Simulation summary

1. Rb₃CmBr₆ (P2₁/c): r²SCAN+rVV10 normalized first moment of the occupied Br 4p projected density of states about the VBM -1.06 eV
2. Rb₂SiSeS₂ (C2/m): r²SCAN+rVV10 normalized first moment of the occupied S 3p projected density of states about the VBM -2.15 eV
3. Ca₃LaAs₃ (P2₁3): r²SCAN+rVV10 normalized first moment of the occupied As 4p projected density of states about the VBM -1.60 eV
4. CuUCl6 (C2/m): r²SCAN+U+rVV10 normalized first moment of the occupied Cl 3p projected density of states about the VBM -3.08 eV
5. Tl₂BaTiS₄ (Pmn2₁): r²SCAN+rVV10 normalized first moment of the occupied Ti 3d projected density of states about the VBM -2.20 eV, 3p orbital population per S atom (occupied states) 4.8, normalized first moment of the occupied S 3p projected density of states about the VBM -2.01 eV
6. AgBi₂InSe₅ (Cmc2₁): r²SCAN+rVV10 normalized first moment of the occupied In 5s projected density of states about the VBM -6.19 eV, 5p orbital population per In atom (occupied states) 1.6, 4p orbital population per Se atom (occupied states) 4.6, normalized first moment of the occupied Se 4p projected density of states about the VBM -2.72 eV
7. SrLaCuTeSe2 (Cmcm): r²SCAN+rVV10 normalized first moment of the occupied Te 5s projected density of states about the VBM -10.81 eV, 5p orbital population per Te atom (occupied states) 4.9, normalized first moment of the occupied Te 5p projected density of states about the VBM -2.39 eV, 4p orbital population per Se atom (occupied states) 4.9, normalized first moment of the occupied Se 4p projected density of states about the VBM -2.46 eV
8. Fr₂SnBi₂ (Ibam): r²SCAN+rVV10 normalized first moment of the occupied Bi 6p projected density of states about the VBM -1.46 eV